Formula & Space group & Case & Functional & Remark & Result \\
\hline
orthorhombic K$_2$Se$_5$ & P2$_1$2$_1$2$_1$ & - & r2SCAN+rVV10 & - & net magnetic moment μ 0.00 μB per atom \\
monoclinic VNaF$_4$ & P2$_1$/c & at T = 300 K & r2SCAN+U & - & frequency below which phonons contribute 50% of κ$_L$ 59 cm^-1; frequency below which phonons contribute 90% of κ$_L$ 384 cm^-1 \\
cubic PtNiCoTa & F-43m & - & PET-OMat-S (machine-learned potential) & doubtful: the cell is unstable against strain in DFT & elastic constant C$_{11}$ 182.7 GPa; elastic constant C$_{12}$ 253.5 GPa; elastic constant C$_{44}$ 119.4 GPa \\
tetragonal IrYPO & P4/nmm & - & r2SCAN & - & VLT (10 nm film) 49 %; hyperbolic bandwidth 0.65 eV; average interband contribution to Im(ε) in the 800–2500 nm range 3.5 \\